Computed values

[optB88-vdW] Li2MgZnN2 (#160): unit cell volume (hexagonal axes) = 184.9 Å³, number of formula units Z = 3
[OFR2] Na2Ga2GeS6 (Fdd2): volume of the unit cell = 2035 Å³, number of formula units Z = 8
[GGA-PBEsol] CuInSn (#42): volume of the unit cell = 1001 Å³, number of formula units Z = 16
[r²SCAN] portlandite Ca(OH)2: volume of the conventional unit cell (Z = 1) = 53.65 Å³